First-principles data

When monoclinic BiGaO3 [Cm, #8] is calculated with r²SCAN, the electron Fröhlich coupling constant is 1.68, the polaronic binding energy of a conduction electron is 93 meV, the polaron mass for electrons is 0.53 m_0, the dimensionless Fröhlich hole–phonon coupling constant is 2.89, the polaron binding energy for holes is 162 meV and the polaron mass for holes is 2.2 m_0.
When half-Heusler TaIrGe is calculated with r²SCAN, the electron Fröhlich coupling constant is 0.221, the polaronic binding energy of a conduction electron is 6.7 meV, the polaron mass for electrons is 0.30 m_0, the dimensionless Fröhlich hole–phonon coupling constant is 0.340, the polaron binding energy for holes is 10 meV and the polaron mass for holes is 0.75 m_0.
We ran r2SCAN+rVV10 and r2SCAN on hexagonal BaAgP [P63/mmc, #194] and found that its electron Fröhlich coupling constant is 0.780, its polaronic binding energy of a conduction electron is 20 meV, its polaron mass for electrons is 0.54 m_0, its dimensionless Fröhlich hole–phonon coupling constant is 0.521, its polaron binding energy for holes is 14 meV and its polaron mass for holes is 0.22 m_0.